Computed values

1. LiSrSeCl (space group R-3m, rhombohedral): r2SCAN with spin–orbit coupling SOC-induced valence-band spin splitting 0.00 meV, valence-band linear Rashba/Dresselhaus spin-splitting coefficient 0.00 eV Å, spin-orbit-induced spin splitting in the conduction band 0.00 meV, CB spin-splitting coefficient α 0.00 eV Å
2. Ba₃Ag₂Zn₂P₄ (space group P-3m1, trigonal): r2SCAN+rVV10 ratio of absorption cross-section to particle volume for a small sphere suspended in water at wavelengths of 400 to 700 nm 9.2 μm²/μm³, ratio of absorption cross-section to particle volume for a small sphere suspended in water at wavelengths of 700 to 1350 nm 0.61 μm²/μm³
3. LiCa₂NpN₄ (space group I4/mmm, tetragonal): r²SCAN electron DOS effective mass 7.1 m_0, 300 K effective density of conduction-band states N_C 4.7e+20 per cm³, ΔE to next CB 0.09 eV, effective mass of holes 0.39 m_0, density of states effective mass of holes 1.6 m_0, valence band effective density of states N_v at 300 K 4.8e+19 per cm³
4. Ca₂CuIrN₂ (space group Pmmm, orthorhombic): r²SCAN DOS at the Fermi level 0.22 per eV per atom
5. In₇GaSe₆S₂ (space group P3m1, trigonal), Sᵢ×, calculated in a cell of 48 atoms: N12 computed largest gap near E_F 0.666 eV, computed energy gap between occupied and unoccupied states 0.666 eV
6. Mg₆Zn₂Al (space group Immm, orthorhombic): r²SCAN bare Drude plasma energy 5.62 eV, lowest of the three principal unscreened plasma energies 5.27 eV, energy of the lowest plasmon mode 11.78 eV, Q_LSP (−ε′/ε″) at 633 nm 1.7, solar energy absorption of an opaque layer 16 %, visible light transmission (VLT) through a 10 nm film 17 %
7. CuV(PO₄)₂ (space group P2₁/m, monoclinic): r²SCAN electron effective mass m_e* along the b direction 3.8 m_0, a-axis electron effective mass 3.9 m_0
8. HfW (space group Fd-3m): HISS lowest optical phonon frequency at Γ (imaginary shown as negative) 107.0 cm-1
9. WMo₃P₆Sb₂ (space group Cm, monoclinic): r²SCAN formation energy per atom -0.30 eV atom⁻¹
10. Cu₂GaBO₄ (space group I-4, tetragonal): r²SCAN DOS within ~0.4 eV of E_F 0.625 states/eV per atom, frequency of the highest optical mode at Γ in the computed cell 863.0 cm-1
11. Y4SiTe2Se (space group P2/m): r2SCAN+rVV10 zz component of the Si electric-field-gradient tensor in its principal axis system 0.27 ×10²¹ V/m², EFG asymmetry (Si) 0.32, zz component of the Se electric-field-gradient tensor in its principal axis system -1.52 ×10²¹ V/m², EFG asymmetry (Se) 0.64
12. Co3O2F4 (space group P-1): r2SCAN+U saturation magnetisation μ_0M_s 0.35 T
13. NiGa contact to ZnSe(110): r²SCAN interfacial energy 1.10 J/m2
14. α-As₂Te₃, Asᵢ: r2SCAN+rVV10 with HSE06 band edges (remark: further charges may be stable; From another starting structure this defect rearranged the whole cell, so a lower form exists, its energies are upper limits, and its levels may be wrong) (+/3+) thermodynamic transition level above the valence band edge 0.44 eV, (+/3+) thermodynamic transition level below the conduction band edge 0.32 eV
15. chalcopyrite MgSiN2 (space group I-42d), electrons: r2SCAN with spin–orbit coupling Seebeck coefficient at 300 K and a carrier concentration of 1e+18 cm⁻³ -383 μV K⁻¹, Seebeck coefficient at 300 K and a carrier concentration of 1e+19 cm⁻³ -194 μV K⁻¹, Seebeck coefficient at 300 K and a carrier concentration of 1e+20 cm⁻³ -59 μV K⁻¹
16. Cu8Ge (space group I4/mmm): r²SCAN C11 253 GPa, C12 80.9 GPa, C13 135 GPa, C33 194 GPa, C44 75.1 GPa, C66 17.1 GPa